Platinum on the tin site in Ca₂PtSnO₆ (P2₁/c) was studied in r2SCAN with HSE06 band edges, where its (+1/0) level relative to the valence band maximum equals 0.11 eV, its (+1/0) level's depth below the conduction band minimum equals 2.64 eV, its (0/-1) level relative to the valence band maximum equals 2.37 eV, its (0/-1) level's depth below the conduction band minimum equals 0.39 eV, its (-1/-2) level relative to the valence band maximum equals 2.71 eV and its (-1/-2) level's depth below the conduction band minimum equals 0.05 eV.
A hydrogen interstitial in lutetium aluminum garnet (Lu₃Al₅O₁₂) was studied in HSE06, where its (+1/-1) level relative to the valence band maximum equals 4.43 eV and its (+1/-1) level's depth below the conduction band minimum equals 2.20 eV.
Within HSE06, interstitial Li in alpha-quartz GeO2 (P3121) (remark: further charges may be stable) is found to have a (+1/0) level relative to the valence band maximum of 5.43 eV and a (+1/0) level's depth below the conduction band minimum of 0.16 eV.
A hydrogen interstitial in ordered AlAs₀.₅P₀.₅ (P4̄m2) was studied in DD-RSH-CAM, where its (+1/-1) level relative to the valence band maximum equals 1.36 eV and its (+1/-1) level's depth below the conduction band minimum equals 0.76 eV.
Within HSE06, F on O's site in CsNa8B21O36 (I-4) (site 8g at 0.1 0.79 0.96) is found to have a (+1/-1) level relative to the valence band maximum of 4.94 eV and a (+1/-1) level's depth below the conduction band minimum of 1.61 eV.
Within DD-RSH-CAM, a sulfur-site vacancy in Ba₂P₂S₆ (P2₁/c) (Wyckoff position 4e at (0.31, 0.53, 0.25)) is found to have a (+2/+1) level relative to the valence band maximum of 0.73 eV, a (+2/+1) level's depth below the conduction band minimum of 4.35 eV, a (+1/0) level relative to the valence band maximum of 1.24 eV and a (+1/0) level's depth below the conduction band minimum of 3.83 eV.
Within HSE06, silicon on the oxygen site in a-Si-N-O (40 at.% N and 20 at.% O, balance Si) (averaged over sites) (remark: this method failed its lab check in oxides; a learned potential made the glass) is found to have a (+2/+1) level relative to the valence band maximum of 1.70 eV, a (+2/+1) level's depth below the conduction band minimum of 2.99 eV, a (+1/0) level relative to the valence band maximum of 1.88 eV, a (+1/0) level's depth below the conduction band minimum of 2.80 eV, a (0/-1) level relative to the valence band maximum of 3.41 eV and a (0/-1) level's depth below the conduction band minimum of 1.27 eV.
Within r²SCAN, a platinum interstitial in a-O-Al (40 at.% Al, balance O) (averaged over sites) (remark: the same calculation in HSE06 failed its lab check; a learned potential made the glass) is found to have a (+3/+2) level relative to the valence band maximum of -0.52 eV, a (+2/+1) level relative to the valence band maximum of 1.29 eV, a (+1/0) level relative to the valence band maximum of 1.35 eV, a (0/-1) level relative to the valence band maximum of 3.79 eV and a (+2/0) level relative to the valence band maximum of 1.32 eV.
Within r2SCAN with HSE06 band edges, Sn vacancy in Sn3GeO8 (Immm) (site 4f at 0.25 0.5 0) is found to have a (0/-1) level relative to the valence band maximum of 1.85 eV and a (0/-1) level's depth below the conduction band minimum of 1.02 eV.
Within r2SCAN+rVV10 with HSE06 band edges, a hydrogen interstitial in ordered Sb₂Se₀.₇₅S₂.₂₅ (P1̄) is found to have a (+1/-1) level relative to the valence band maximum of 1.10 eV and a (+1/-1) level's depth below the conduction band minimum of 0.58 eV.
Within r2SCAN with HSE06 band edges, phosphorus on the aluminum site in ordered In₀.₅Al₀.₅P (P4̄m2) is found to have a (+2/+1) level relative to the valence band maximum of 1.00 eV, a (+2/+1) level's depth below the conduction band minimum of 1.27 eV, a (+1/0) level relative to the valence band maximum of 1.27 eV, a (+1/0) level's depth below the conduction band minimum of 1.00 eV, a (0/-1) level relative to the valence band maximum of 1.82 eV and a (0/-1) level's depth below the conduction band minimum of 0.45 eV.
Aluminum replacing silicon in zincblende Ge₀.₅Si₀.₅ was studied in HSE06, where its (0/-1) level relative to the valence band maximum equals 0.03 eV.
Within r2SCAN with HSE06 band edges, F on S's site in AgZn2AlS4 (I-42m) (remark: further charges may be stable) is found to have a (+1/-1) level relative to the valence band maximum of 2.35 eV and a (+1/-1) level's depth below the conduction band minimum of 0.74 eV.
Within HSE06, gallium on the silver site in Ag₂GaAlS₄ (I4̄) (position 2a, x/a = 0, y/b = 0, z/c = 0) (remark: further charges may be stable) is found to have a (+2/+1) level relative to the valence band maximum of 1.50 eV, a (+2/+1) level's depth below the conduction band minimum of 1.21 eV, a (+1/0) level relative to the valence band maximum of 1.51 eV and a (+1/0) level's depth below the conduction band minimum of 1.20 eV.
A sulfur–magnesium defect pair (S_O–Mg_Ga) in β-Ga₂O₃ (C2/m) was studied in PBE0, where its (+3/+1) level relative to the valence band maximum equals 2.12 eV and its (+1/-1) level relative to the valence band maximum equals 2.43 eV.
A germanium self-interstitial in AgAlGe₂O₆ (C2/c) was studied in r2SCAN with HSE06 band edges (remark: further charges may be stable), where its (+1/0) level relative to the valence band maximum equals 2.57 eV and its (+1/0) level's depth below the conduction band minimum equals 0.67 eV.
Within HSE06, Ge on Hf's site in amorphous La2Hf2O7 (mean over sites) (remark: this method failed its lab check; a learned potential made the glass) is found to have a (0/-2) level relative to the valence band maximum of 3.56 eV and a (0/-2) level's depth below the conduction band minimum of 1.77 eV.
Oxygen replacing phosphorus in ordered GaAs₀.₂₅P₀.₇₅ (P4̄3m) was studied in r2SCAN with HSE06 band edges, where its (+1/-1) level relative to the valence band maximum equals 1.08 eV and its (+1/-1) level's depth below the conduction band minimum equals 0.86 eV.
Tin replacing indium in AgIn₂SbTe₂ (Cmc2₁) was studied in r2SCAN+rVV10 with HSE06 band edges, where its (+1/0) level relative to the valence band maximum equals 0.26 eV, its (+1/0) level's depth below the conduction band minimum equals 0.21 eV, its (0/-1) level relative to the valence band maximum equals 0.31 eV and its (0/-1) level's depth below the conduction band minimum equals 0.16 eV.
Nitrogen replacing oxygen in Ca₄Nb₂O₉ (P2₁/c) (Wyckoff position 4e at (0.48, 0.21, 0.22)) was studied in HSE06 (remark: further charges may be stable), where its (+3/+2) level relative to the valence band maximum equals 1.67 eV, its (+3/+2) level's depth below the conduction band minimum equals 3.28 eV, its (+2/+1) level relative to the valence band maximum equals 2.22 eV, its (+2/+1) level's depth below the conduction band minimum equals 2.73 eV, its (+1/-1) level relative to the valence band maximum equals 2.29 eV and its (+1/-1) level's depth below the conduction band minimum equals 2.66 eV.
Mg on In's site in InGaN2 (I-42d) was studied in HSE06, where its (0/-1) level relative to the valence band maximum equals 0.04 eV and its (0/-1) level's depth below the conduction band minimum equals 1.45 eV.
Within r2SCAN with HSE06 band edges, C on O's site in α-Bi2O3 (P21/c) (site 4e at 0.28 0.2 0.21) (remark: further charges may be stable) is found to have a (+4/+3) level relative to the valence band maximum of 1.16 eV, a (+4/+3) level's depth below the conduction band minimum of 2.21 eV, a (+3/+2) level relative to the valence band maximum of 1.50 eV, a (+3/+2) level's depth below the conduction band minimum of 1.87 eV, a (+2/-2) level relative to the valence band maximum of 1.83 eV and a (+2/-2) level's depth below the conduction band minimum of 1.54 eV.
Within r2SCAN with HSE06 band edges, sulfur replacing nitrogen in CuPN₂ (I4̄2d) is found to have a (+1/-1) level relative to the valence band maximum of 2.48 eV and a (+1/-1) level's depth below the conduction band minimum of 0.80 eV.
Antimony replacing silicon in a-O-Si-N (36.4 at.% Si and 18.2 at.% N, balance O) (averaged over sites) was studied in r²SCAN (remark: the same calculation in HSE06 failed its lab check in oxides; a learned potential made the glass), where its (+1/0) level relative to the valence band maximum equals 0.69 eV, its (0/-1) level relative to the valence band maximum equals 1.28 eV and its (+1/-1) level relative to the valence band maximum equals 0.99 eV.